Ga₂Al₁₀C₃ (space group C2)
functional: SevenNet-l3i5 (machine-learned potential)
volume of the unit cell: 583.8 Å³
number of formula units Z: 2
volume per atom: 19.46 Å³

Zn₂RbCsSbP (space group P-3m1)
functional: GGA-PBEsol
volume of the unit cell: 366.5 Å³
number of formula units Z: 2

Zn₃BeS₂Se₂ (space group R3m)
functional: r²SCAN
volume of the unit cell (hexagonal axes): 474.0 Å³
number of atoms in the cell: 24

LiSbO₂ (space group P4/nmm)
functional: GGA-PBEsol
volume of the unit cell (8 atoms): 104.1 Å³

RhLaH₆ (space group R-3m)
functional: PET-OMAD-S (machine-learned potential)
remark: doubtful: it relaxed to a cell whose proportions differ from the given one's by over 8%
volume of the unit cell (hexagonal axes): 223.5 Å³
number of atoms in the cell: 24
volume per atom: 9.313 Å³

AlCu₂Ti (space group P4/mmm)
functional: MACE-MPA-0 (machine-learned potential)
volume of the unit cell: 54.71 Å³
number of atoms in the cell: 4

NiAs₂O₆ (space group P-31m)
functional: r²SCAN+U
volume of the unit cell (9 atoms): 87.84 Å³
volume per atom: 9.760 Å³

Bi₂CdCaCs₂ (space group P-4m2)
functional: r²SCAN
volume of the unit cell: 250.1 Å³
number of formula units Z: 1
volume per atom: 41.68 Å³